Calculated properties

Q: What does r²SCAN give for Pt<sub>5</sub>ZrMg<sub>4</sub> (space group P4/mmm)?
A: The ω<sub>p</sub> is 5.17 eV, the v<sub>F</sub>,rms is 6.69 ×10⁵ m/s, the bulk resistivity × electron mean free path is 14.2 ×10⁻¹⁶ Ω m², the minimum plasma frequency is 4.81 eV, the ħω_p (max) is 5.81 eV and the ρ<sub>0λ</sub> along the best axis is 12.3 ×10⁻¹⁶ Ω m².

Q: What does r²SCAN give for AgZnSn (space group C2/m)?
A: The ω<sub>p</sub> is 7.02 eV, the v<sub>F</sub>,rms is 11.7 ×10⁵ m/s, the bulk resistivity × electron mean free path is 12.3 ×10⁻¹⁶ Ω m², the minimum plasma frequency is 5.83 eV, the ħω_p (max) is 7.98 eV and the ρ<sub>0λ</sub> along the best axis is 9.90 ×10⁻¹⁶ Ω m².

Q: What does r²SCAN give for Sr2Ni3IrSb4 (space group P-4m2)?
A: The ω<sub>p</sub> is 3.68 eV, the v<sub>F</sub>,rms is 4.00 ×10⁵ m/s, the bulk resistivity × electron mean free path is 16.3 ×10⁻¹⁶ Ω m², the minimum plasma frequency is 2.22 eV, the ħω_p (max) is 4.23 eV and the ρ<sub>0λ</sub> along the best axis is 12.5 ×10⁻¹⁶ Ω m².

Q: What does r²SCAN give for In<sub>5</sub>Ca<sub>6</sub>Ge (space group Cmmm)?
A: The ω<sub>p</sub> is 4.24 eV, the v<sub>F</sub>,rms is 6.76 ×10⁵ m/s, the bulk resistivity × electron mean free path is 20.2 ×10⁻¹⁶ Ω m², the minimum plasma frequency is 4.12 eV, the ħω_p (max) is 4.43 eV and the ρ<sub>0λ</sub> along the best axis is 19.8 ×10⁻¹⁶ Ω m².

Q: What does r²SCAN give for SnIn<sub>2</sub>Pd<sub>3</sub>Y<sub>3</sub> (space group Amm2)?
A: The ω<sub>p</sub> is 3.57 eV, the v<sub>F</sub>,rms is 4.54 ×10⁵ m/s, the bulk resistivity × electron mean free path is 19.4 ×10⁻¹⁶ Ω m², the minimum plasma frequency is 2.54 eV, the ħω_p (max) is 4.86 eV and the ρ<sub>0λ</sub> along the best axis is 11.0 ×10⁻¹⁶ Ω m².

Q: What does r²SCAN give for Ti4Ru3Ga (space group P4/mmm)?
A: The ω<sub>p</sub> is 2.78 eV, the v<sub>F</sub>,rms is 2.98 ×10⁵ m/s, the bulk resistivity × electron mean free path is 20.7 ×10⁻¹⁶ Ω m², the minimum plasma frequency is 2.24 eV, the ħω_p (max) is 3.02 eV and the ρ<sub>0λ</sub> along the best axis is 17.8 ×10⁻¹⁶ Ω m².

Task: estimate the r²SCAN result for Au<sub>2</sub>AgCa<sub>2</sub> (space group Immm).
Answer: ω<sub>p</sub> 5.09 eV, v<sub>F</sub>,rms 7.36 ×10⁵ m/s, bulk resistivity × electron mean free path 14.9 ×10⁻¹⁶ Ω m², minimum plasma frequency 4.42 eV, ħω_p (max) 6.11 eV and ρ<sub>0λ</sub> along the best axis 10.8 ×10⁻¹⁶ Ω m²

Task: estimate the r²SCAN result for NiCoTi<sub>4</sub> (space group P4/mcc).
Answer: ω<sub>p</sub> 1.54 eV, v<sub>F</sub>,rms 1.10 ×10⁵ m/s, bulk resistivity × electron mean free path 26.2 ×10⁻¹⁶ Ω m², minimum plasma frequency 1.53 eV, ħω_p (max) 1.56 eV and ρ<sub>0λ</sub> along the best axis 25.9 ×10⁻¹⁶ Ω m²

Q: What does r²SCAN give for La2MnC4 (space group Ibam)?
A: The ω<sub>p</sub> is 1.68 eV, the v<sub>F</sub>,rms is 2.06 ×10⁵ m/s, the bulk resistivity × electron mean free path is 38.3 ×10⁻¹⁶ Ω m², the minimum plasma frequency is 1.45 eV, the ħω_p (max) is 2.05 eV and the ρ<sub>0λ</sub> along the best axis is 27.4 ×10⁻¹⁶ Ω m².

Task: estimate the r²SCAN result for RuZrB<sub>4</sub> (space group Cmmm).
Answer: ω<sub>p</sub> 4.20 eV, v<sub>F</sub>,rms 4.95 ×10⁵ m/s, bulk resistivity × electron mean free path 15.0 ×10⁻¹⁶ Ω m², minimum plasma frequency 3.74 eV, ħω_p (max) 4.84 eV and ρ<sub>0λ</sub> along the best axis 11.6 ×10⁻¹⁶ Ω m²

Q: What does r²SCAN+rVV10 give for La<sub>6</sub>P<sub>3</sub>OS<sub>2</sub> (space group C2/m)?
A: The ω<sub>p</sub> is 3.64 eV, the v<sub>F</sub>,rms is 6.09 ×10⁵ m/s, the bulk resistivity × electron mean free path is 23.7 ×10⁻¹⁶ Ω m², the minimum plasma frequency is 3.32 eV, the ħω_p (max) is 3.96 eV and the ρ<sub>0λ</sub> along the best axis is 20.8 ×10⁻¹⁶ Ω m².

Task: estimate the r²SCAN result for ZnPdRhSc (space group F-43m).
Answer: ω<sub>p</sub> 3.90 eV, v<sub>F</sub>,rms 4.22 ×10⁵ m/s and bulk resistivity × electron mean free path 15.9 ×10⁻¹⁶ Ω m²

Task: estimate the r²SCAN result for V<sub>4</sub>CP<sub>2</sub> (space group P-62m).
Answer: ω<sub>p</sub> 2.30 eV, v<sub>F</sub>,rms 1.86 ×10⁵ m/s, bulk resistivity × electron mean free path 18.8 ×10⁻¹⁶ Ω m², minimum plasma frequency 1.90 eV, ħω_p (max) 2.94 eV and ρ<sub>0λ</sub> along the best axis 11.5 ×10⁻¹⁶ Ω m²

Q: What does r²SCAN give for PdCaP (space group I4<sub>1</sub>md)?
A: The ω<sub>p</sub> is 4.16 eV, the v<sub>F</sub>,rms is 6.28 ×10⁵ m/s, the bulk resistivity × electron mean free path is 18.2 ×10⁻¹⁶ Ω m², the minimum plasma frequency is 3.82 eV, the ħω_p (max) is 4.32 eV and the ρ<sub>0λ</sub> along the best axis is 16.3 ×10⁻¹⁶ Ω m².

Q: What does r²SCAN give for WV<sub>2</sub> (space group Fd-3m)?
A: The ω<sub>p</sub> is 4.53 eV, the v<sub>F</sub>,rms is 4.78 ×10⁵ m/s and the bulk resistivity × electron mean free path is 12.2 ×10⁻¹⁶ Ω m².

Task: estimate the r²SCAN result for Ni<sub>10</sub>YBa (space group Pmmm).
Answer: ω<sub>p</sub> 3.57 eV, v<sub>F</sub>,rms 2.99 ×10⁵ m/s, bulk resistivity × electron mean free path 13.8 ×10⁻¹⁶ Ω m², minimum plasma frequency 3.35 eV, ħω_p (max) 3.89 eV and ρ<sub>0λ</sub> along the best axis 11.4 ×10⁻¹⁶ Ω m²

Q: What does r²SCAN give for Zn<sub>2</sub>Ni<sub>3</sub> (space group R-3m)?
A: The ω<sub>p</sub> is 5.11 eV, the v<sub>F</sub>,rms is 4.21 ×10⁵ m/s, the bulk resistivity × electron mean free path is 8.30 ×10⁻¹⁶ Ω m², the minimum plasma frequency is 4.83 eV, the ħω_p (max) is 5.25 eV and the ρ<sub>0λ</sub> along the best axis is 8.27 ×10⁻¹⁶ Ω m².

Q: What does r²SCAN give for Sc<sub>3</sub>GeN (space group P4/mbm)?
A: The ω<sub>p</sub> is 3.03 eV, the v<sub>F</sub>,rms is 3.22 ×10⁵ m/s, the bulk resistivity × electron mean free path is 18.5 ×10⁻¹⁶ Ω m², the minimum plasma frequency is 2.97 eV, the ħω_p (max) is 3.14 eV and the ρ<sub>0λ</sub> along the best axis is 16.1 ×10⁻¹⁶ Ω m².

Q: What does r²SCAN give for Al<sub>5</sub>CuNi<sub>6</sub> (space group Immm)?
A: The ω<sub>p</sub> is 5.90 eV, the v<sub>F</sub>,rms is 5.76 ×10⁵ m/s, the bulk resistivity × electron mean free path is 8.48 ×10⁻¹⁶ Ω m², the minimum plasma frequency is 5.52 eV, the ħω_p (max) is 6.19 eV and the ρ<sub>0λ</sub> along the best axis is 8.02 ×10⁻¹⁶ Ω m².

Q: What does r²SCAN give for Cr<sub>4</sub>AuSe<sub>8</sub> (space group F-43m)?
A: The ω<sub>p</sub> is 2.23 eV, the v<sub>F</sub>,rms is 2.91 ×10⁵ m/s, the bulk resistivity × electron mean free path is 35.7 ×10⁻¹⁶ Ω m² and the degree of transport spin polarisation is -40 %.

Q: What does r²SCAN give for Pd<sub>5</sub>IrSc<sub>6</sub> (space group Cmmm)?
A: The ω<sub>p</sub> is 5.53 eV, the v<sub>F</sub>,rms is 6.03 ×10⁵ m/s, the bulk resistivity × electron mean free path is 9.94 ×10⁻¹⁶ Ω m², the minimum plasma frequency is 5.37 eV, the ħω_p (max) is 5.66 eV and the ρ<sub>0λ</sub> along the best axis is 9.29 ×10⁻¹⁶ Ω m².

Q: What does r²SCAN give for Ga<sub>4</sub>MgSr<sub>5</sub> (space group P4/mmm)?
A: The ω<sub>p</sub> is 4.46 eV, the v<sub>F</sub>,rms is 6.32 ×10⁵ m/s, the bulk resistivity × electron mean free path is 16.4 ×10⁻¹⁶ Ω m², the minimum plasma frequency is 3.67 eV, the ħω_p (max) is 4.81 eV and the ρ<sub>0λ</sub> along the best axis is 14.5 ×10⁻¹⁶ Ω m².

Task: estimate the r²SCAN result for BiAgTeO<sub>6</sub> (space group P-31c).
Answer: ω<sub>p</sub> 0.88 eV, v<sub>F</sub>,rms 1.94 ×10⁵ m/s, bulk resistivity × electron mean free path 171 ×10⁻¹⁶ Ω m², minimum plasma frequency 0.80 eV, ħω_p (max) 0.92 eV and ρ<sub>0λ</sub> along the best axis 169 ×10⁻¹⁶ Ω m²

Task: estimate the r²SCAN result for Au<sub>3</sub>PdBa<sub>2</sub>Ge<sub>4</sub> (space group P-4m2).
Answer: ω<sub>p</sub> 4.56 eV, v<sub>F</sub>,rms 6.01 ×10⁵ m/s, bulk resistivity × electron mean free path 15.2 ×10⁻¹⁶ Ω m², minimum plasma frequency 2.87 eV, ħω_p (max) 5.21 eV and ρ<sub>0λ</sub> along the best axis 11.6 ×10⁻¹⁶ Ω m²

Q: What does r²SCAN give for PtCo<sub>5</sub>Mn<sub>6</sub> (space group Immm)?
A: The ω<sub>p</sub> is 4.10 eV, the v<sub>F</sub>,rms is 3.18 ×10⁵ m/s, the bulk resistivity × electron mean free path is 10.4 ×10⁻¹⁶ Ω m², the minimum plasma frequency is 4.01 eV, the ħω_p (max) is 4.19 eV and the ρ<sub>0λ</sub> along the best axis is 10.1 ×10⁻¹⁶ Ω m².

Q: What does r²SCAN+rVV10 give for CuMnTe2 (space group P-4m2)?
A: The ω<sub>p</sub> is 3.58 eV, the v<sub>F</sub>,rms is 5.94 ×10⁵ m/s, the bulk resistivity × electron mean free path is 24.2 ×10⁻¹⁶ Ω m², the minimum plasma frequency is 3.26 eV, the ħω_p (max) is 3.74 eV and the ρ<sub>0λ</sub> along the best axis is 22.1 ×10⁻¹⁶ Ω m².

Q: What does r²SCAN give for SnV<sub>8</sub> (space group I4/mmm)?
A: The ω<sub>p</sub> is 2.71 eV, the v<sub>F</sub>,rms is 2.05 ×10⁵ m/s, the bulk resistivity × electron mean free path is 15.1 ×10⁻¹⁶ Ω m², the minimum plasma frequency is 1.93 eV, the ħω_p (max) is 3.81 eV and the ρ<sub>0λ</sub> along the best axis is 7.97 ×10⁻¹⁶ Ω m².

Task: estimate the r²SCAN result for Ir<sub>4</sub>La<sub>4</sub>Ge<sub>3</sub> (space group C2/c).
Answer: ω<sub>p</sub> 1.77 eV, v<sub>F</sub>,rms 2.94 ×10⁵ m/s, bulk resistivity × electron mean free path 49.4 ×10⁻¹⁶ Ω m², minimum plasma frequency 1.70 eV, ħω_p (max) 1.91 eV and ρ<sub>0λ</sub> along the best axis 45.4 ×10⁻¹⁶ Ω m²

Q: What does r²SCAN give for L12 Rh<sub>3</sub>Sc?
A: The ω<sub>p</sub> is 5.92 eV, the v<sub>F</sub>,rms is 4.71 ×10⁵ m/s and the bulk resistivity × electron mean free path is 7.49 ×10⁻¹⁶ Ω m².

Task: estimate the r²SCAN result for MoNi2Ir (space group Pnma).
Answer: ω<sub>p</sub> 3.11 eV, v<sub>F</sub>,rms 2.58 ×10⁵ m/s, bulk resistivity × electron mean free path 14.7 ×10⁻¹⁶ Ω m², minimum plasma frequency 2.57 eV, ħω_p (max) 3.45 eV and ρ<sub>0λ</sub> along the best axis 11.6 ×10⁻¹⁶ Ω m²

Task: estimate the r²SCAN result for Au3Zn13 (space group Amm2).
Answer: ω<sub>p</sub> 7.14 eV, v<sub>F</sub>,rms 9.64 ×10⁵ m/s, bulk resistivity × electron mean free path 10.3 ×10⁻¹⁶ Ω m², minimum plasma frequency 7.00 eV, ħω_p (max) 7.25 eV and ρ<sub>0λ</sub> along the best axis 9.95 ×10⁻¹⁶ Ω m²

Task: estimate the r²SCAN result for SnInPd<sub>2</sub>Ba (space group P4/nmm).
Answer: ω<sub>p</sub> 4.23 eV, v<sub>F</sub>,rms 5.16 ×10⁵ m/s, bulk resistivity × electron mean free path 15.2 ×10⁻¹⁶ Ω m², minimum plasma frequency 3.44 eV, ħω_p (max) 4.57 eV and ρ<sub>0λ</sub> along the best axis 12.4 ×10⁻¹⁶ Ω m²